formula	space group	case	method	remark	result
rhombohedral Zn2STe	R3m	+1.8% shear strain between [0001] and [1-100]	PET-OMat-S (machine-learned potential)	-	elastic strain energy 0.522 meV per atom; shear stress σ_s 0.390 GPa
rhombohedral SrTiO3 (STO)	R-3	+3% biaxial strain in the (10-10) plane	PET-OMAD-S+D3(BJ) (machine-learned potential)	-	elastic strain energy 13.90 meV per atom; mean in-plane stress σ_∥ (positive = tensile) 5.726 GPa
hexagonal NaCaLuH6	P-6	-1% biaxial strain in the (0001) plane	PET-OMat-S (machine-learned potential)	-	elastic strain energy 0.769 meV per atom; mean in-plane stress σ_∥ (positive = tensile) -1.137 GPa
rhombohedral In6WO12	R-3	+2.4% biaxial strain in the (10-10) plane, other dimensions held	r2SCAN meta-GGA	doubtful: two programs disagree under PBEsol	elastic strain energy 15.75 meV per atom
rhombohedral MgGeN2 (magnesium germanium nitride)	R-3m	-0.5% uniaxial strain along [1-100]	r2SCAN meta-GGA	-	elastic strain energy 0.314 meV per atom; applied uniaxial stress (σ > 0 for tension) -2.152 GPa
tetragonal zircon BiVO4	I41/amd	+2.25% uniaxial strain along [001]	DFT-LDA	-	elastic strain energy 4.844 meV per atom; applied uniaxial stress (σ > 0 for tension) 4.974 GPa
tetragonal InGa2AlP4	P-4m2	+1% biaxial strain in the (001) plane, other dimensions held	DFT (PBEsol)	-	elastic strain energy 2.081 meV per atom; mean in-plane stress σ_∥ (positive = tensile) 1.728 GPa
wolframite-type gallium tantalate	-	+3% biaxial strain in the (001) plane, other dimensions held	r2SCAN meta-GGA	doubtful: two programs disagree under PBEsol	elastic strain energy 28.23 meV per atom
scheelite calcium tungstate	-	-1.5% uniaxial strain along [001]	r2SCAN meta-GGA	-	elastic strain energy 1.258 meV per atom; applied uniaxial stress (σ > 0 for tension) -1.795 GPa
triclinic ScBi2SbS6	P1	+2.4% uniaxial strain along [001], other dimensions held	PET-OMAD-S (machine-learned potential)	-	elastic strain energy 3.063 meV per atom; applied uniaxial stress (σ > 0 for tension) 1.591 GPa
tetragonal Pb3Ge2Sn	I-4m2	-1.5% biaxial strain in the (001) plane	PET-MAD-S 1.6 (machine-learned potential)	-	elastic strain energy 2.693 meV per atom; mean in-plane stress σ_∥ (positive = tensile) -0.836 GPa
trigonal Zn2Cd4SeTe5	P3m1	+1.5% biaxial strain in the (0001) plane	DFT (PBEsol)	-	elastic strain energy 3.401 meV per atom; mean in-plane stress σ_∥ (positive = tensile) 1.154 GPa